{"compound": "Ca2CoNi3As4", "space_group": "#115", "method": "r2SCAN", "average atomic basin volume of calcium from Bader analysis [Å3]": 12.9, "average atomic basin volume of cobalt from Bader analysis [Å3]": 13.7, "average atomic basin volume of nickel from Bader analysis [Å3]": 13.8, "average atomic basin volume of arsenic from Bader analysis [Å3]": 20.3}
{"compound": "C22H17N", "space_group": "#5", "method": "HSE06", "calculated VBM–CBM gap [eV]": 3.60}
{"compound": "MgCrON", "space_group": "#123", "method": "r2SCAN", "density of states at the Fermi level [per eV per atom]": 0.21}
{"compound": "NaBaPdH3", "space_group": "#194", "system": "n-type carriers", "method": "HSE06 + spin-orbit coupling", "S (900 K, doping 1e+18 cm⁻³) [μV K⁻¹]": -752, "S (900 K, doping 1e+19 cm⁻³) [μV K⁻¹]": -554, "S (900 K, doping 1e+20 cm⁻³) [μV K⁻¹]": -357, "S (900 K, doping 1e+21 cm⁻³) [μV K⁻¹]": -170}
{"compound": "ZrRu4Ga3", "space_group": "#166", "method": "r2SCAN", "R(450 nm) [%]": 46, "R(550 nm) [%]": 48, "R(633 nm) [%]": 46, "R(650 nm) [%]": 46}
{"compound": "Pb2Mn2CrO9", "space_group": "#2", "system": "neutral O vacancy defect", "method": "r2SCAN+U", "vacancy-induced Δμ_tot [μ_B]": 2}
{"compound": "V2Ru3Pt", "space_group": "#141", "method": "r2SCAN", "unscreened intraband plasma energy [eV]": 4.20, "smallest eigenvalue of the unscreened plasma frequency tensor [eV]": 3.71, "−Re(ε)/Im(ε) at a wavelength of 633 nm": 0.14, "αs (opaque sample) [%]": 30, "visible transmittance T_vis at a film thickness of 10 nm [%]": 10, "spectral width of the hyperbolic regime [eV]": 0.00}
{"compound": "Ba2W3O10", "space_group": "C2/m", "method": "r2SCAN+rVV10", "shear modulus μ [GPa]": 71, "Young's modulus (Y) [GPa]": 182}
{"compound": "Ca2Al2O5", "space_group": "#46", "system": "Cr incorporated on the Al sublattice, 4a (0, 0, 0.49)", "method": "r2SCAN with HSE06 band edges", "remark": "further charges may be stable", "PL FWHM (300 K, electron capture, initial charge +1) [eV]": 0.73}
{"compound": "Rb2Ga3", "space_group": "I4/mmm", "method": "r2SCAN", "electron DOS mass mde [m_e]": 0.78, "conduction band effective density of states Nc at 300 K [cm⁻³]": 1.7e+19, "energy of the next conduction band above the lowest one [eV]": 0.26, "effective mass of holes [m_e]": 0.85, "valence band DOS mass [m_e]": 1.9, "valence-band effective DOS at 300 K [cm⁻³]": 6.5e+19}
{"compound": "TaCoP", "space_group": "P21/m", "method": "r2SCAN", "mean atomic volume [Å³ per atom]": 12.5}
{"compound": "CsSbF6", "space_group": "#148", "system": "O incorporated on the F sublattice, at the chemical potential limit most favorable to the defect", "method": "r2SCAN with HSE06 band edges", "formation energy E_f of the defect with charge +1 for a Fermi level at the top of the valence band [eV]": 0.18, "formation energy E_f of the defect with charge 0 for a Fermi level at the top of the valence band [eV]": 2.01, "formation energy E_f of the defect with charge -1 for a Fermi level at the top of the valence band [eV]": 7.14}
{"compound": "LuAu5", "space_group": "#216", "method": "SevenNet-0 (machine-learned potential)", "enthalpy of formation [eV atom⁻¹]": -0.41}
{"compound": "Hg4SeS3", "space_group": "Pmn21", "system": "(120) surface", "method": "r2SCAN+rVV10", "remark": "perhaps lowered by a distortion", "E_surf [J/m2]": 0.28}
{"compound": "Y2RuIrZn", "space_group": "#44", "method": "r2SCAN", "density of states at the Fermi level [per eV per atom]": 0.59}
{"compound": "CdCo15(CO3)16", "space_group": "R-3", "method": "r2SCAN+U", "maximum local magnetic moment [μ_B]": 2.65, "spontaneous magnetization [T]": 0.05, "energy change from FM to the most stable non-FM ordering [meV per magnetic atom]": -6}